With HSE06 + SOC, we obtain for electron carriers in triclinic Sr5Mo2N7 (P-1) a Seebeck coefficient α for a doping density of 1e+18/cm³ at 300 K of -613 uV/K, a Seebeck coefficient α for a doping density of 1e+19/cm³ at 300 K of -416 uV/K, a Seebeck coefficient α for a doping density of 1e+20/cm³ at 300 K of -225 uV/K and a Seebeck coefficient α for a doping density of 1e+21/cm³ at 300 K of -70 uV/K.